[PET-OMat-S (machine-learned potential)] PtCu2Al3 (P-3m1): lowest optical phonon at the zone centre (negative if imaginary) = 56.88 cm⁻¹
[r2SCAN+rVV10 with HSE06 band edges] Mg3Sb2(10-11) [P-3m1]/Mg2Sn(111) [Fm-3m] interface: valence offset (film less substrate) = -0.277 eV, conduction offset (film less substrate) = 0.199 eV
[r2SCAN+SOC] SrCuTaS4 (P21/m): valence spin splitting = 0.00 meV, valence spin splitting coefficient α = 0.00 eV Å, conduction spin splitting = 0.00 meV, conduction spin splitting coefficient α = 0.00 eV Å
[r2SCAN+SOC] silver nickel titanium sulfide AgNiTiS3 (P2_1/m): magnetic anisotropy constant = 0.19 MJ/m³, spin magnetisation = 0.09 T
[DFT-r2SCAN] CoGaSn (F-43m): bulk modulus = 120 GPa
[DFT-HSE06] KZn2(HPO4)(PO4) (P-1): calculated band gap = 6.02 eV
[r2SCAN with HSE06 band edges] NiSi on Si(001), with segregated N (remark: this method failed its lab check): electron barrier = 0.55 eV, hole barrier = 0.57 eV
[DFT-r2SCAN] manganese palladium germanide MnPdGe (P-62m): mean Bader charge (Mn) = 0.86 e, mean Bader charge (Pd) = -0.61 e, mean Bader charge (Ge) = -0.25 e
[r2SCAN with HSE06 band edges] Ca2ZrO4 (Pbam), interstitial Zr, in the growth that favours it most (remark: further charges may be stable): formation energy with Fermi level at valence band top (charge +2) = -2.79 eV, formation energy with Fermi level at valence band top (charge +1) = 1.48 eV, formation energy with Fermi level at valence band top (charge 0) = 6.32 eV
[DFT-HSE06] magnesium iridium oxide MgIrO4 (Pnc2): calculated least direct gap = 0.90 eV
[revPBE] filled skutterudite PrFe4P12: bulk modulus = 150 GPa
[DFT-r2SCAN] Mg4HfZn5 intermetallic (P4/mmm): unscreened plasma energy of free electrons = 5.44 eV, least unscreened plasma energy over polarisations = 4.36 eV, lowest plasmon = 13.43 eV, plasmonic quality −ε1/ε2 at 633 nm = 0.85, sunlight absorbed by an opaque piece = 23 %, daylight through a 10 nm film = 18 %